DFT results

When MgPt3(SO4)6 (space group R3) is calculated with r²SCAN, the vibrational free energy at 50 K is 94 meV atom⁻¹, the vibrational free energy at 100 K is 93 meV atom⁻¹, the vibrational free energy at 200 K is 84 meV atom⁻¹, the vibrational free energy at 298 K is 70 meV atom⁻¹, the vibrational free energy at 600 K is -6 meV atom⁻¹ and the vibrational free energy at 1000 K is -156 meV atom⁻¹.
We ran a thermal average over PBEsol's bands (fitted to HSE06's) on r-boron monosulfide (carriers: electrons) (remark: not converged) and found that its conduction-band conductivity mass m*σ based on HSE06 band energies is 0.900 m₀.
When C12H10Cl2NNaO5 (space group P-1) is calculated with r2SCAN+rVV10, the dNN(O–H) is 0.98 Å, the dNN(N–H) is 1.05 Å, the dNN(C–H) is 1.08 Å, the dNN(C–O) is 1.24 Å, the dNN(C–N) is 1.34 Å and the distance between nearest carbon atoms is 1.37 Å.
When an Y–N defect pair (Y_Al–N_O) in corundum (aluminum oxide) is calculated with PBE0 (remark: the host may rearrange around N_O–Y_Al(+3)), the metastable ε(3+/2+) − Ev is 1.53 eV.